When YNiCuGa₂ (No. 119) is calculated with r2SCAN, the size of the Ga NMR quadrupolar coupling C$_Q$ is 15.5 MHz and the highest ν$_{NQR}$(Ga) is 8.28 MHz.
When Ba2CrNpS6 (C2/m) is calculated with r2SCAN, the size of the Cr NMR quadrupolar coupling C$_Q$ is 4.10 MHz and the highest ν$_{NQR}$(Cr) is 2.06 MHz.
When the Mg-Ni-Ga compound MgNi$_2$Ga$_5$ (Immm) is calculated with r2SCAN, the size of the Ni NMR quadrupolar coupling C$_Q$ is 7.07 MHz and the highest ν$_{NQR}$(Ni) is 3.74 MHz.
We ran r2SCAN on potassium sodium magnesium hydride (KNa$_2$MgH$_5$) (Immm) and found that its size of the Na NMR quadrupolar coupling C$_Q$ is 1.36 MHz, its highest ν$_{NQR}$(Na) is 0.709 MHz, its electric field gradient (EFG) V$_{zz}$ at magnesium nuclei is 0.19 ×10²¹ V/m², its magnesium electric field gradient (EFG) asymmetry parameter is 0.54, its size of the Mg NMR quadrupolar coupling C$_Q$ is 0.914 MHz and its highest ν$_{NQR}$(Mg) is 0.261 MHz.